Computed values

At the DFT (r2SCAN) level, VNi9Ge2 [P4/mmm] shows a vanadium 3d occupation number per atom of 3.9, an occupied V 3d band center relative to the Fermi level of -3.15 eV, a nickel 3d occupation number per atom of 8.9, an occupied Ni 3d band center relative to the Fermi level of -2.37 eV, a germanium 4s occupation number per atom of 1.5 and an occupied Ge 4s band center relative to the Fermi level of -10.14 eV.
At the HSEsol level, tetragonal Al2CS [#122] shows a total magnetic moment per atom of 0.00 μ_B/atom.
At the DFT (r2SCAN) level, tetragonal Sc2Pt9In [#123] shows a K0 of 219 GPa.
At the DFT (r2SCAN) level, the (010) surface of MnAl2 [Cmcm] (ending in Al over Mn) shows a local magnetic moment of the topmost Mn atoms of 3.34 Bohr magnetons.
According to r2SCAN+rVV10 and r2SCAN, monoclinic Sb2F7 [#11] has a vibrational frequency with the highest IR intensity of 451 cm-1, an intensity of the strongest IR band of 537 km/mol, a total intensity of the IR-active modes of 3122 km/mol and a highest infrared-active longitudinal optical mode frequency of 686 cm-1.
At the DFT (r2SCAN) level, a neutral Si vacancy defect (VSi) (site 7 of 7) in monoclinic Si7C3Ge4 [#8] (simulation box of 42 atoms) shows a DOS near EF (about ±0.4 eV) of 0.168 states/eV per atom.
At the DFT (r2SCAN) level, triclinic RbZn2(SeO3)2(OH) [#2] shows an elastic modulus c45 of 1.0 GPa, an elastic modulus c46 of -1.5 GPa and an elastic modulus c56 of 7.1 GPa.
At the DFT (PBEsol) level, Zr2HgAl [P4/mmm] shows an elastic stiffness c13 of 94.54 GPa, an elastic stiffness c33 of 160.3 GPa, an elastic stiffness c44 of 85.70 GPa, a ν (Hill average) of 0.316, a longitudinal wave velocity of the polycrystalline aggregate of 4.511 km s⁻¹ and a polycrystalline transverse sound velocity of 2.340 km s⁻¹.
At the r2SCAN + spin-orbit coupling level, orthorhombic BiInTe [#62] (remark: The undoped crystal's own electrons and holes change the coefficient by 10 μV/K or more up to 10¹⁹ per cm³ at 600 K and up to 10²⁰ at 900 K, and the second set's often at heavier doping and lower temperature too. Those values, of which some even have their sign reversed, hang on the gap, and on giving electrons and holes the same relaxation time. r2SCAN usually makes a gap too narrow. HSE06 gives these bands a gap of 0.37 eV) shows an intrinsic σ/τ along c at 300 K of 0.0015 ×10¹⁸ per Ω m s, an intrinsic σ/τ along c at 600 K of 0.080 ×10¹⁸ per Ω m s and an intrinsic σ/τ along c at 900 K of 0.41 ×10¹⁸ per Ω m s.
At the hybrid DFT (HSE06) level, cubic perovskite SrNbO3 [#221] (at p = 5 GPa) shows a DOS near EF (about ±0.2 eV) of 0.165 states/eV per atom.
At the r2SCAN+rVV10 level, rhombohedral LaY2ScSe6 [#146] shows a K0 of 62 GPa.
At the hybrid DFT (HSE06) level, tetragonal Y2SbAs [#123] shows a computed band gap of 0.00 eV.
According to HSE06+D3(BJ), HfSnS4 [Cm] has a computed band gap of 2.02 eV.
At the DFT (r2SCAN) level, tetragonal Mg2IrGe2 [#127] shows an E_form of -0.40 eV/atom.
According to r2SCAN+U, monoclinic LiMg4AlV4O10 [#12] has a maximum on-site magnetic moment of 2.17 Bohr magnetons, a net magnetization of 0.00 T and an energy change from FM to the most stable non-FM ordering of -219 meV per magnetic atom.
According to DFT (r2SCAN), orthorhombic Hf3Ni4Si4 [#71] has a mean atomic volume of 13.8 Å³/atom.
At the r2SCAN+rVV10 level, SrWO4(112) with an AgScSe2(0001) overlayer shows a work per unit area to separate the interface into two free surfaces of 0.55 J/m², a minimum atom–atom distance between film and substrate of 2.25 Å and an interfacial dipole energy of 0.03 eV.
At the r2SCAN+U and HSE06 level, trigonal CaInVF6 [#149] shows a largest thickness-shear coupling k² of 24.5 %, a largest effective transverse piezoelectric coefficient of a clamped film of 0.86 C/m2 and a maximum thin-film energy harvesting figure of merit of 8.1 GPa.
At the derived from AMSET without the carriers' screening of phonons (r2SCAN's bands fitted to HSE06's, with spin-orbit coupling), and from the phonons' Boltzmann equation (r2SCAN) level, orthorhombic AgScSe2 [#19] shows a peak p-type ZT at 600 K with the lattice thermal conductivity scaled from 300 K of 0.354.
At the r2SCAN with HSE06 band edges level, Eu at the Ba position (EuBa) in monoclinic Ba2ZnO3 [#15] (site (0.24, 0.1, 0.93), multiplicity 8, Wyckoff letter f) shows a no-phonon line energy for hole trapping by the defect in charge state 0 of 2.41 eV, an average phonon energy for hole capture in charge state 0 of 35 meV and a peak photon energy emitted if hole capture by the 0 charge state is radiative of 1.59 eV.
According to DFT (r2SCAN), tetragonal LaMnRuAs2 [#119] has a zz component of the La electric-field-gradient tensor in its principal axis system of -1.45 ×10²¹ V/m², an EFG asymmetry (La) of 0.39, a modulus of the lanthanum nuclear quadrupole coupling e²Qq/h of 7.23 MHz, a highest-frequency La NQR line of 1.53 MHz, a zz component of the Mn electric-field-gradient tensor in its principal axis system of 3.08 ×10²¹ V/m² and an EFG asymmetry (Mn) of 0.18.
According to hybrid DFT (HSE06), RbNa2CuO2 [I4mm] has a computed band gap of 3.28 eV.
According to DFT (r2SCAN), triclinic La8CuSn2(010) [#2] (12.9 Å thin film) has an E_surf of 0.90 J/m².
At the r2SCAN+rVV10 level, monoclinic In2Te5(20-1) [#12] (Te termination above Te and In) shows a cleavage energy Ecl of 19.6 meV/Å² and a mean in-plane tensile surface stress of 0.1 N/m.
At the r2SCAN + spin-orbit coupling level, holes in SrV2O6 [C222] (remark: The holes are so heavy that they may hop rather than move in bands, which the calculation assumes) shows a S at carrier concentration 1e+18 cm⁻³ and T = 300 K of 699 μV K⁻¹, a S at carrier concentration 1e+19 cm⁻³ and T = 300 K of 501 μV K⁻¹, a S at carrier concentration 1e+20 cm⁻³ and T = 300 K of 307 μV K⁻¹ and a S at carrier concentration 1e+21 cm⁻³ and T = 300 K of 135 μV K⁻¹.
According to PET-OMat-S (machine-learned potential), tetragonal Mo2IrSi3 [#123] (+3% equibiaxial strain in (110)) has a mean atomic volume of 14.1 Å³/atom.
According to r2SCAN+U shifted to the HSE06 gap, orthorhombic Mg3MnO4 [#47] has an index of refraction along a at a wavelength of 589 nm of 1.81, a refractive index n along [010] at λ = 589 nm of 1.83 and a refractive index nc at 589 nm of 1.82.
According to DFT (PBEsol), tetragonal La2Zn2PSbO2 [#99] (under uniaxial strain of -1.5% in the [100] direction) has a mean atomic volume of 18.9 Å³/atom.
According to r2SCAN+rVV10, BaPd2Zn [R-3m] has a DOS near EF (about ±0.2 eV) of 0.370 states/eV per atom and a Fermi-surface average of vF of 6.700 10⁵ m/s.
According to DFT (r2SCAN), orthorhombic Mg3Hf2TiIr3Al3 [#44] (+1.5% equibiaxial strain in (001)) has a lowest q = 0 optical phonon frequency ν_opt (minus sign if imaginary) of 77.52 cm-1, an orientationally averaged electronic relative permittivity εr,∞ of 17.53 and a direction-averaged n(0) of 4.187.
According to hybrid DFT (HSE06), Zr2As [I4/mmm] (at 16 GPa) has a lowest q = 0 optical phonon frequency ν_opt (minus sign if imaginary) of 109.8 cm-1.
According to r2SCAN+U+rVV10, monoclinic K2Co(C2O4)2·6H2O [#14] has a modulus of the cobalt nuclear quadrupole coupling e²Qq/h of 113 MHz and a highest-frequency Co NQR line of 23.3 MHz.